MACE-MPA-0 (machine-learned potential) gives ordered Rb₀.₅K₁.₅SnI₆ in P1 a unit cell volume of 812.8 Å³ and a number of atoms in the cell of 18.
PBE predicts that Ag₂Sn₂Se₃ in Cm has a cell volume of 358.0 Å³ and a number of formula units Z of 2.
LDA predicts that HfCo6Ge6 in P6/mmm has a unit cell volume (13 atoms) of 162.2 Å³.
PBEsol predicts that Sc₃InGaN₅ in I4mm has a volume of the unit cell of 223.4 Å³, a number of formula units Z of 2 and a volume per atom of 11.17 Å³.